First-principles data

compound, symmetry, functional, net magnetic moment [μB per formula unit]
SnMgCa, "F-43m, no. 216", r²SCANh, 0.00